When Sn$_4$SbTe$_7$ in P-3m1 is calculated with r²SCAN+rVV10, the unit cell volume is 384.7 Å³ and the number of formula units Z is 1.
When Li$_7$KO$_4$ in P-43m is calculated with MACE-MPA-0 (machine-learned potential), the volume of the conventional unit cell (12 atoms) is 122.2 Å³ and the volume per atom is 10.18 Å³.
We ran GGA-PBE on Pd$_6$FeMn in P4/mmm and found that its cell volume is 118.8 Å³, its number of formula units Z is 1 and its volume per atom is 14.85 Å³.
We ran SCAN+rVV10 on BiS$_2$ in P-1 and found that its volume of the conventional unit cell is 160.1 Å³, its number of formula units Z is 2 and its volume per atom is 26.69 Å³.
We ran r²SCAN+rVV10 on ScMoSbO6 in P-1 and found that its unit-cell volume is 256.0 Å³ and its number of formula units Z is 2.
We ran HSE on Au$_3$Ag$_2$MgBa in C2 and found that its cell volume (14 atoms) is 304.2 Å³ and its volume per atom is 21.73 Å³.
When FeCu$_4$Ge$_2$S$_7$ in C2 is calculated with r²SCAN, the volume of the unit cell (28 atoms) is 513.5 Å³.
We ran r²SCAN+rVV10 on Ba2Li2Se5Th in C2/m and found that its volume of the unit cell (20 atoms) is 554.2 Å³.